DFT results

crystal & space group & system & method & remark & result & experiment \\
\hline
Hf2TeSe3 & P-3m1 & - & r2SCAN+rVV10 & - & shortest Hf–Se distance 2.67 Å; shortest Hf–Te distance 2.87 Å & - \\
CrO(OH) & R3m, #160 & - & r2SCAN+U+rVV10 & - & K/G 2.53; longitudinal acoustic velocity 6.95 km s⁻¹; v$_{t}$ 3.54 km s⁻¹; average sound velocity 3.96 km s⁻¹; θ$_{Debye}$ 576 K; glass limit of κ$_{lat}$ 1.9 W/mK & - \\
SrGaAsO & P6$_{3}$mc, #186 & conduction-band electrons & HSE06+SOC & - & thermopower at 300 K for a doping level of 1e+18 cm⁻³ -318 μV K⁻¹; thermopower at 300 K for a doping level of 1e+19 cm⁻³ -164 μV K⁻¹; thermopower at 300 K for a doping level of 1e+20 cm⁻³ -52 μV K⁻¹ & - \\
Mg-Pd-In compound MgPd$_{4}$In$_{3}$ & I4/mmm, #139 & - & r2SCAN meta-GGA & - & bulk modulus 127 GPa & - \\
Na$_{3}$Sr(BO$_{3}$)$_{2}$ & P$\bar{3}$m1, #164 & - & r2SCAN meta-GGA & - & PDOS(E$_{F}$) of strontium 4d orbitals per eV per atom of Sr 0.058; PDOS(E$_{F}$) of boron 2p orbitals per eV per atom of B 0.002; PDOS(E$_{F}$) of oxygen 2p orbitals per eV per atom of O 0.66 & - \\
Li$_{5}$PaO$_{5}$ (lithium protactinium oxide) & C2/m, #12 & - & r2SCAN+SOC & - & valence-band spin splitting 0.00 meV; linear spin-splitting coefficient for holes 0.00 eV Å; CB spin splitting 0.00 meV; coefficient α of the linear-in-k spin splitting in the conduction band 0.00 eV Å & - \\
Ag$_{6}$Se$_{2}$S & C2/c, #15 & - & r2SCAN meta-GGA & elastically unstable & stiffness coefficient c$_{46}$ -1.6 GPa & - \\
monoclinic Ba$_{2}$TiO$_{4}$ & - & - & DFT-LDA & - & lattice parameter a 6.028 Å; unit-cell parameter b 7.533 Å; c-axis lattice parameter 11.581 Å; lattice angle β 117.22 degrees & - \\
ZnO (zinc oxide) & - & vacancy–H defect pair (V$_{\mathrm{O}}$–H$_{\mathrm{i}}$) & HSE06 hybrid DFT & the atom fills the vacancy & trap level E$_{t}$ − E$_{v}$ (+3/+1) 0.87 eV; trap depth E$_{c}$ − E$_{t}$ (+3/+1) 1.66 eV & - \\
Ca-Ir compound Ca$_{2}$Ir$_{3}$ & Immm, #71 & - & r2SCAN meta-GGA & - & T$_{N}$ 317 K; mean-field critical temperature 539 K; Θ$_{CW}$ 491 K; total magnon bandwidth W$_{mag}$ 1020 meV; spin-wave velocity v$_{sw}$ (maximum) 37 km s⁻¹ & - \\
ZrRuZn2 & Pmmn & - & r2SCAN meta-GGA & - & ρλ figure of merit along the worst transport axis 16.7 ×10⁻¹⁶ Ω m² & - \\
Hf$_{2}$TiSe$_{2}$Te$_{4}$ & - & neutral Te vacancy (next to 1 Hf and 2 Ti) in a sheet, 27-atom cell, from the pure elements & r2SCAN meta-GGA & - & ΔE$_{f}$ 1.98 eV & - \\
glassy Se-Ge-S (27 at.% Ge and 23 at.% S, balance Se) & - & - & r2SCAN+rVV10 & a learned potential made the glass; its conductivities tend to be high & Cahill-Pohl minimum thermal conductivity at 300 K 0.25 W/mK; Cahill-Pohl minimum thermal conductivity at high temperature 0.26 W/mK; longitudinal sound speed c$_{L}$ 2.15 km s⁻¹; shear-wave velocity V$_{S}$ 1.16 km s⁻¹ & - \\
Ba2ScHO3 & P4/nmm & - & r2SCAN meta-GGA & - & 1s orbital population per H atom (occupied states) 1.6; hydrogen 1s band centre (filled states only, valence band top at zero) -0.87 eV & - \\
TeO3 & Pnna & - & r2SCAN shifted to the HSE06 gap & - & n$_{∞}$ 1.92; high-frequency dielectric constant 3.70; refractive index at a wavelength of 589 nm 1.97; birefringence in the long-wavelength limit 0.076; birefringence (λ = 589 nm) 0.077; constringence 30 & - \\
Zr-Ti-Pd compound ZrTi$_{2}$Pd$_{9}$ & P4/mmm, #123 & - & r2SCAN meta-GGA & - & bulk modulus 194 GPa & - \\
Ti-Ir-Sn compound TiIrSn & Cm, #8 & - & r2SCAN meta-GGA & - & shortest Ti–Ir distance 2.58 Å; shortest Ir–Sn distance 2.63 Å & - \\
Sr$_{2}$Pd$_{6}$As$_{5}$ (strontium palladium arsenide) & I4/mmm, #139 & - & r2SCAN meta-GGA & - & stiffness coefficient c$_{11}$ 155 GPa; stiffness coefficient c$_{12}$ 59.1 GPa; stiffness coefficient c$_{13}$ 78.5 GPa; stiffness coefficient c$_{33}$ 143 GPa; stiffness coefficient c$_{44}$ 36.4 GPa; stiffness coefficient c$_{66}$ 24.6 GPa & - \\
Sr3Si2B6O16 & P-1 & at 600 K & r2SCAN meta-GGA & - & median heat-carrier speed in the least thermally conductive direction 2.1 km s⁻¹; median τ of heat-carrying phonons along the direction of lowest κ 4.4 ps & - \\
YVO$_{4}$ (yttrium vanadium oxide) & Cmcm, #63 & - & r2SCAN meta-GGA & - & bulk modulus 72 GPa & YVO4 (I41/amd): bulk modulus = 138 GPa \\
Rb$_{3}$Mg$_{2}$SnBr$_{9}$ (rubidium magnesium tin bromide) & P$\bar{3}$m1, #164 & - & r2SCAN+rVV10 & - & enthalpy of formation -1.63 eV/atom & - \\
Pnma LaYO3(001) on F-43m DyNiSb(110) & - & - & r2SCAN+rVV10 with HSE06 band edges & 4f levels left out & VBM of LaYO$_{3}$ relative to DyNiSb -2.83 eV; CBM of LaYO$_{3}$ relative to DyNiSb 3.09 eV & - \\
HfMoN$_{2}$ (hafnium molybdenum nitride) & P$\bar{6}$m2, #187 & at 8 GPa & r2SCAN meta-GGA & - & lattice parameter a 3.126 Å; c-axis lattice parameter 10.16 Å; mass density 11.68 g/cm3; average nearest-neighbour interatomic distance 2.174 Å; minimum distance from Mo to its nearest neighbors 2.182 Å; maximum first-shell Mo–neighbour separation r$_{max}$ 2.219 Å & - \\
DyFeB$_{4}$ (dysprosium iron boride) & Pbam, #55 & - & r2SCAN meta-GGA & - & mass density 7.59 g/cm3; formation energy with respect to competing phases -31 meV/atom; DOS at the Fermi level 0.20 per eV per atom & - \\
FeNi(001)/Cu$_{2}$CdGeSe$_{4}$(001) & - & - & r2SCAN+rVV10 & - & minimum distance across the interface d$_{min}$ 2.33 Å; dipole-induced potential shift at the interface -0.33 eV & - \\
TaPt$_{2}$SSe$_{5}$ & P3m1, #156 & +1.6% biaxial strain in the (0001) plane, other dimensions held & r2SCAN+D3(BJ) & - & lowest Γ-point phonon frequency excluding acoustic modes (imaginary reported as negative) 18.06 cm-1 & - \\
ordered Sn$_{0.4}$Si$_{0.1}$Ge$_{0.5}$ & Imm2, #44 & -1% biaxial strain in the (010) plane & GGA-PBEsol & - & cell volume per atom 26.7 Å³/atom & - \\
Mg-Pd-Bi compound Mg$_{2}$PdBi & P4/mmm, #123 & - & r2SCAN meta-GGA & - & ρλ figure of merit along the worst transport axis 11.9 ×10⁻¹⁶ Ω m² & - \\
Ni6ZnGa8 & R-3 & - & r2SCAN meta-GGA & - & theoretical E$_{gap}$ 0.00 eV & - \\
Au(111)/WO$_{3}$(001) (monoclinic tungsten trioxide structure) & - & - & r2SCAN+rVV10 & this method failed a lab check: a work of adhesion's change between two substrates & work of separation 0.42 J m⁻²; work of adhesion (limited to the metal's work of cohesion) 0.42 J m⁻²; equilibrium wetting angle θ$_{eq}$ 131 degrees & - \\
BaPbTa$_{2}$O$_{6}$ (barium lead tantalum oxide) & P4/mmm, #123 & - & v2-sregTM & - & electronic density of states near the Fermi level (within about 0.2 eV) 0.341 states/eV per atom & - \\
Sr$_{4}$AlTaO$_{8}$ (strontium aluminum tantalum oxide) & Cmmm, #65 & at 300 K & r2SCAN meta-GGA & - & lattice thermal conductivity κ$_{L}$ in the a direction 6.6 W/mK; lattice thermal conductivity along the b axis 5.4 W/mK; κ$_{L}$,c 6.5 W/mK & - \\